First-principles data

Mg3ZnSe2Te2 in Amm2
functional: HISS
unit cell volume: 457.9 Å³
number of formula units Z: 2

LuN in F-43m
functional: AM05
unit cell volume (Z = 4): 130.2 Å³
volume per atom: 16.27 Å³

SbScS2Te in Cm
functional: r2SCAN+D3(BJ)-ATM
cell volume (20 atoms): 521.7 Å³
volume per atom: 26.08 Å³

MgSnGeO5 in #15
functional: HSE06 hybrid DFT
unit-cell volume: 411.8 Å³
number of formula units Z: 4

Rb2K3Cl5 in #12
functional: SevenNet-0+D3(BJ) (machine-learned potential)
unit cell volume: 564.1 Å³
number of formula units Z: 2
volume per atom: 28.20 Å³

YThCu6Be4 in #191
functional: r2SCAN meta-GGA
cell volume V: 163.8 Å³
number of formula units Z: 1

TiNiPd2 in #123
functional: EAM (force field)
unit cell volume: 59.23 Å³
number of atoms in the cell: 4
volume per atom: 14.81 Å³

WO in #164
functional: r2SCAN meta-GGA
unit-cell volume: 156.2 Å³
number of atoms in the cell: 12
volume per atom: 13.02 Å³

TaNb2N3 in #123
functional: DFT (PBEsol)
unit-cell volume: 75.06 Å³
number of atoms in the cell: 6

CuAl2-type Zr2Ni
functional: LAK
unit cell volume: 232.9 Å³
number of formula units Z: 4

Hf3N4 in #227
functional: DFT (PBEsol)
cell volume V (Z = 8): 730.1 Å³

ZrMo2Al4 in #139
functional: r2SCAN meta-GGA
conventional cell volume (14 atoms): 229.5 Å³

VMg3Se4 in #215
functional: PET-OMat-S (machine-learned potential)
conventional cell volume (Z = 1): 232.8 Å³

SrCaHfBiO6 in #8
functional: r2SCAN meta-GGA
conventional cell volume: 284.6 Å³
number of formula units Z: 2

NbMoRu in #129
functional: SevenNet-l3i5 (machine-learned potential)
unit cell volume: 97.16 Å³
number of atoms in the cell: 6

K2SbNbO6 in #225
functional: DFT (PBEsol)
volume of the unit cell (40 atoms): 503.9 Å³